## ZnPtY2 (Amm2)
PBEsol results
volume of the conventional unit cell: 175.6 Å³
number of atoms in the cell: 8

## ZnPtTi (P4/nmm)
PET-MAD-S 1.6 (machine-learned potential) results
volume of the conventional unit cell: 94.53 Å³
number of atoms in the cell: 6

## Pb3Si (R3m)
PBEsol results
volume of the conventional unit cell (hexagonal axes, Z = 3): 424.3 Å³

## cubic gallium arsenide
TPSS results
volume of the conventional unit cell: 186.5 Å³
number of atoms in the cell: 8

## Hg2Br3I (Pmm2)
r²SCAN+D3(BJ) results
volume of the conventional unit cell: 209.1 Å³
number of formula units Z: 1

## ScV2 (P6/mmm)
rSCAN results
volume of the conventional unit cell (3 atoms): 49.11 Å³

## PtFe3 (P4/mmm)
LDA results
volume of the conventional unit cell (4 atoms): 48.04 Å³

## Zn4RbAs3 (R-3m)
r2SCAN results
volume of the conventional unit cell (hexagonal axes): 541.0 Å³
number of atoms in the cell: 24
volume per atom: 22.54 Å³

## C3H12AlN (R3m)
SCAN+rVV10 results
volume of the conventional unit cell (hexagonal axes): 457.8 Å³
number of formula units Z: 3

## Ti3GaC (Pm-3m)
r2SCAN results
volume of the conventional unit cell (5 atoms): 71.27 Å³
volume per atom: 14.25 Å³

## In2BaO4 (P21/m)
MACE-MPA-0 (machine-learned potential) results
volume of the conventional unit cell (14 atoms): 228.7 Å³

## antiperovskite Sr3NSb
PET-OMAD-S (machine-learned potential) results
volume of the conventional unit cell: 135.1 Å³
number of formula units Z: 1
volume per atom: 27.01 Å³